Computed values

LDA gives rhombohedral Ta2V3W (R-3m, #166) a unit cell volume (hexagonal axes) of 268.5 Å³ and a number of atoms in the cell of 18.

MACE-MPA-0 (machine-learned potential) predicts that cubic Co3Al (Fm-3m, #225) has a cell volume (16 atoms) of 184.3 Å³.

PBEsol predicts that triclinic CdIn2SeS3 (P1, #1) has a unit cell volume (Z = 1) of 181.8 Å³.

r2SCANh gives orthorhombic LiCaBi (Pnma, #62) a volume of the unit cell of 311.2 Å³ and a number of formula units Z of 4.

r²SCAN predicts that rhombohedral Hf2ZrSiO8 (R3m, #160) has a volume of the conventional unit cell (hexagonal axes) of 364.5 Å³ and a number of atoms in the cell of 36.

GFN1-xTB (tight binding) gives Al3PAs2 (Imm2) a conventional cell volume of 257.9 Å³, a number of formula units Z of 2 and a volume per atom of 21.49 Å³.

MACE-MPA-0 (machine-learned potential) gives monoclinic InGaSb2 (Pm, #6) a conventional cell volume of 131.4 Å³ and a number of formula units Z of 1.

HSE06 predicts that tetragonal hafnia has a volume of the unit cell of 66.30 Å³ and a number of atoms in the cell of 6.

r²SCAN predicts that tetragonal Nb4FeP (P4/nbm, #125) has a cell volume of 189.1 Å³, a number of formula units Z of 2 and a volume per atom of 15.76 Å³.

r²SCAN predicts that L12 NbRh3 has a volume of the conventional unit cell (4 atoms) of 57.78 Å³.

r²SCAN gives monoclinic Sc4IrAu2In (C2/m, #12) a unit cell volume of 310.3 Å³, a number of formula units Z of 2 and a volume per atom of 19.39 Å³.

r²SCAN predicts that tetragonal Co5Ni7 (P4/mmm, #123) has a conventional cell volume of 127.3 Å³, a number of atoms in the cell of 12 and a volume per atom of 10.61 Å³.

r²SCAN predicts that BaAu3Ag2 (P6/mmm) has a unit cell volume (6 atoms) of 133.6 Å³.

MACE-MPA-0 (machine-learned potential) gives rhombohedral NaLiBi2O6 (R3, #146) a unit cell volume (hexagonal axes) of 391.7 Å³ and a number of atoms in the cell of 30.

r2SCAN+D3(BJ) gives ramsdellite TiO2 (Pnma) a unit cell volume of 133.3 Å³, a number of formula units Z of 4 and a volume per atom of 11.11 Å³.

r2SCAN+rVV10 gives Sn5PbS4Se2 (Amm2) a cell volume V of 616.3 Å³ and a number of atoms in the cell of 24.